With DFT (r2SCAN), we obtain for intermetallic Sr₄AgAu (P4/mmm, No. 123) a magnetisation of 0.007 T.
With DFT (r2SCAN), we obtain for the barium aluminum fluoride BaAlF₆ (R3̄m, No. 166) a colour CIELAB (L*) of 12.
With DFT (r2SCAN), we obtain for Ca2MgSn5 (Pbam) a states at Fermi level with spin-orbit coupling of 0.42 per eV per atom.
Calculations on the (100) facet of SnP₂N₄ (Cmm2, No. 35) (terminated by half a plane of Sn₄N₄, with 4 P beneath) with DFT (r2SCAN) yield an outer atoms move out from slab middle (Sn) of 0.50 Å and an outer atoms move out from slab middle (N) of 0.04 Å.
With r2SCAN+rVV10, we obtain for non-crystalline 87SiO₂–13ZrO₂ (mol%) (remark: a learned potential made the glass; the cells have voids) a mean Born charge (O) of -1.71 e, a mean Born charge (Si) of 3.32 e and a mean Born charge (Zr) of 4.19 e.
With r2SCAN+rVV10, we obtain for C₁₃Bi₂₄ (P3̄, No. 147) an energy of formation of 0.03 eV/atom.
With r2SCAN + spin-orbit coupling, we obtain for CdSnP₂ chalcopyrite (remark: The undoped crystal's own electrons and holes change the coefficient by 10 μV/K or more up to 10¹⁸ per cm³ at 900 K, and the second set's often at heavier doping and lower temperature too. Those values hang on the gap, and on giving electrons and holes the same relaxation time. r2SCAN usually makes a gap too narrow. HSE06 gives these bands a gap of 1.24 eV) a undoped Seebeck coefficient (a, 600 K) of -462 μV/K, a undoped Seebeck coefficient (a, 900 K) of -286 μV/K, a undoped Seebeck coefficient (c, 600 K) of -459 μV/K and a undoped Seebeck coefficient (c, 900 K) of -290 μV/K.
Calculations on Li₂Sr₄Ca₇Si₄S₁₄ (P3̄m1, No. 164) with an independent-particle absorption spectrum (r2SCAN+rVV10, shifted to HSE06's gap) yield a computed height of the onset of absorption above the band gap of 0.02 eV, a birefringence at 589 nm of 0.051 and a refractive index at 589 nm of 2.41.